Simulation summary

Ba2Cu2F7 (P-1) / r2SCAN shifted to the HSE06 gap / index of refraction at 589 nm along a principal axis tilted 36° from a 1.20 / n (λ = 589 nm, E ⊥ ac) 1.57 / refractive index (589 nm, 44° from c) 1.60
amorphous C31N28Si24H17 at 2.571 g/cm³ / r2SCAN+rVV10 (remark: a learned potential made the glass; this method failed its lab check; its conductivities tend to be low) / AF thermal conductivity at 100 K 0.436 W/(m K) / AF thermal conductivity at 150 K 0.704 W/(m K) / AF thermal conductivity at 200 K 0.908 W/(m K) / AF thermal conductivity at 250 K 1.06 W/(m K) / AF thermal conductivity at 400 K 1.31 W/(m K) / AF thermal conductivity at 500 K 1.39 W/(m K)
Cu2HgSiS2TeSe (P1), -4.5% biaxial strain in the (001) plane, other dimensions held / HSE / ⟨d_NN⟩ 2.257 angstrom / shortest Te–X distance (X in the first shell) 2.454 angstrom / maximum distance from Te to its first-shell neighbors 2.676 angstrom
Hf3ZrAu2 (#99) / r²SCAN / plasma energy 3.64 eV / root-mean-square Fermi velocity 5.55 ×10⁵ m/s / bulk resistivity × electron mean free path 22.1 ×10⁻¹⁶ Ω m² / lowest free-carrier plasma energy 3.05 eV / maximum Drude plasma frequency 3.91 eV / ρλ along the most favorable axis 19.1 ×10⁻¹⁶ Ω m²
MnSiO3 clinopyroxene / r2SCAN+U / effective mass of electrons 0.46 m_e
MoAs (#109) / HSE12 / theoretical band gap 0.00 eV
rhombohedral LaAlO3(10-14) (distorted by relaxation) deposited on Mo(110) / r2SCAN+rVV10 (remark: an idealized interface; this method failed its lab check) / inverse interfacial capacitance density at fixed ionic positions -1.3 m²/F / interface contribution to EOT (frozen ions) -0.4 angstrom
Sr6SnO8 (#225) / HSE / theoretical band gap 3.98 eV